Au2NiF8 in P21/c, absolute temperature 300 K by r2SCAN+U → κ-weighted median phonon group velocity for transport along the most conductive direction 1.3 km s⁻¹, median lifetime of heat-carrying phonons along the direction of highest thermal conductivity 8.5 ps
alpha-titanium nitride bromide in Pmmn, absolute temperature 600 K by r2SCAN+rVV10 → κ-weighted median phonon group velocity for transport along the most conductive direction 3.2 km s⁻¹, median lifetime of heat-carrying phonons along the direction of highest thermal conductivity 2.9 ps
Sr2Si2O5(OH)2·H2O in Fdd2, absolute temperature 300 K by r²SCAN → v_median of heat-carrying phonons 2.7 km s⁻¹
Mg2AlO5B in Pbam, absolute temperature 300 K by r²SCAN → median velocity of phonons carrying heat along the worst-conducting direction 4.1 km s⁻¹, median τ of heat-carrying phonons along the direction of lowest κ 6.9 ps